{"formula": "Sc-Ti-Ir compound Sc2Ti2Ir3", "sg": "#166", "case": "uniaxial strain ε = +1.5% along [1-100]", "xc": "PBEsol+DMFT", "electronic specific heat coefficient [mJ/(mol K²)]": 8.778}
{"formula": "ordered Zr0.5Ti2.5O4", "sg": "#65", "xc": "PBEsol+DMFT", "electronic specific heat coefficient [mJ/(mol K²)]": 6.678}